Calculated properties

ordered Ta₁.₅Nb₀.₅Ru [C2/m]; HISS; theoretical bandgap: 0.00 eV
BiMnRb [P4/nmm]; HSE06; theoretical bandgap: 1.09 eV
ordered Mg₀.₅Cd₀.₅Se₀.₇₅Te₀.₂₅ [Pm]; GW (G0W0 from r²SCAN); theoretical bandgap: 2.31 eV
Ba3TbInS6 [R-3c]; HSE06 (remark: 4f levels left out); theoretical bandgap: 3.46 eV
Na2LiCrCl6 [R3]; HSE06; theoretical bandgap: 4.01 eV
CuNaTe₃Th [Cmcm]; HSE06; theoretical bandgap: 1.56 eV
RbY(TeO3)2 [Pnma], on the r2SCAN structure; LC-ωPBE; theoretical bandgap: 9.40 eV
MgBr6 [P-1]; HSE06; theoretical bandgap: 2.52 eV
C₂₂H₁₀Br₂F₄ [P1̄]; r²SCAN+rVV10; theoretical bandgap: 2.63 eV
AgAuF₄ [I4/mcm]; HSE06; theoretical bandgap: 2.67 eV
Mo₁₇O₄₇ [P1]; HSE06; theoretical bandgap: 0.00 eV
Si₂C₂H₃Cl₅ [P1̄]; GW (G0W0 from r²SCAN); theoretical bandgap: 8.16 eV
Mg₂Pd₃Y₃ [P6₃/mcm]; r2SCAN; theoretical bandgap: 0.00 eV
Ag₂LiS₄Sb [Pmn2₁]; HSE06; theoretical bandgap: 1.72 eV
MnFeAlS4 [P4122]; HSE06; theoretical bandgap: 1.13 eV
KNa₂O₄V [I4̄2m]; DD-r²SCANH; theoretical bandgap: 7.68 eV
AlAsO₄ [P6₂22]; QSGW; theoretical bandgap: 9.79 eV
Co₂P₂Rb [I4/mmm], on the lattice of CsCo2P2; PBEsol+DMFT; theoretical bandgap: 0.00 eV
CdO₆RuTe [P3̄1c]; HSE06; theoretical bandgap: 1.82 eV
HgI₂O₂Ra₂ [C2/m]; HSE06; theoretical bandgap: 4.13 eV
KNi₂S₃ [R3̄m]; r2SCAN; theoretical bandgap: 0.75 eV
Mn₃O₂Sb₂Sr₂ [I4/mmm]; r2SCAN; theoretical bandgap: 0.00 eV
NbPt₂ [Immm]; HSE06; theoretical bandgap: 0.00 eV
FeCoSi [Pnma]; HSE06 (remark: doubtful: it relaxed to a cell whose proportions differ from the given one's by over 8%); theoretical bandgap: 0.00 eV